First-principles data

A neutral Si vacancy in Sr3Fe3NbSi2O14 (P321) (Si-rich) was studied in r2SCAN+U, where its E_f equals 12.55 eV.

Within hybrid DFT (HSE06), a neutral Hf antisite on the Al site (12-fold site) in HfCoAl5 (P4/mmm, #123) (28-atom cell, from the pure elements) (remark: doubtful: it includes the strain energy of another functional's geometry) is found to have an E_f of 1.01 eV.

Within PET-OMAD-S (machine-learned potential), a neutral Au vacancy in LaAuN (P4/nmm) (24-atom cell, from the pure elements) is found to have an E_f of 0.51 eV.

Within DFT (PBEsol), a neutral missing vanadium atom in Nb7V (I4/mmm, #139) (32-atom cell, V-rich) is found to have an E_f of 2.67 eV.

Within MS-PBEl, a neutral Y-on-Mg antisite (next to 4 Mg and 4 Y) in Mg2YAg (F-43m) (32-atom cell, from the pure elements) (remark: doubtful: it includes the strain energy of another functional's geometry) is found to have an E_f of 0.99 eV.

A neutral missing Rh atom in TiRhAs (Pnma, #62) (Rh-rich) was studied in DFT (r2SCAN), where its E_f equals 1.19 eV.

Within DFT (r2SCAN), a neutral Ba vacancy in BaAgSF (P4/nmm) (Ba-rich) is found to have an E_f of 7.31 eV.

A neutral missing O atom (next to 2 Nb and 1 V) in VNbO4 (Pmma, #51) (24-atom cell, from the pure elements) was studied in mBEEF (remark: doubtful: it includes the strain energy of another functional's geometry), where its E_f equals 5.75 eV.

A neutral O vacancy in Gd6MoO12 (R-3) (site 18f at 0.04 0.18 0.89, O-rich) was studied in DFT (r2SCAN), where its E_f equals 4.57 eV.

A neutral missing Pb atom in macedonite (lead titanate) (Pb-rich) was studied in DFT (r2SCAN), where its E_f equals 4.23 eV.

Within DFT (LDA), a neutral Ge antisite on the Si site in ordered Sn0.5Ge0.25Si0.25 (P6_3mc, #186) (32-atom cell, from the pure elements) (remark: doubtful: it includes the strain energy of another functional's geometry) is found to have an E_f of -0.29 eV.

A neutral missing O atom in SrGe4O9 (P321, #150) (O-rich) was studied in DFT (r2SCAN), where its E_f equals 3.22 eV.

Within DFT (r2SCAN), a neutral Mg vacancy in Mg3Ta2O8 (Cmce) (site 8e at 0.25 0.13 0.25, Mg-rich) is found to have an E_f of 10.05 eV.

Within r2SCAN-L, a neutral missing Pt atom in RhPtGe (F-43m, #216) (24-atom cell, from the pure elements) (remark: doubtful: it includes the strain energy of another functional's geometry) is found to have an E_f of 1.32 eV.

A neutral missing Mg atom in MgNi2Bi4 (Cmcm, #63) (Mg-rich) was studied in r2SCAN+rVV10, where its E_f equals 1.22 eV.

Within DFT (r2SCAN), a neutral V vacancy (site 5 of 7) in V13Cr3 (Amm2) (32-atom cell, Cr-rich) is found to have an E_f of 3.12 eV.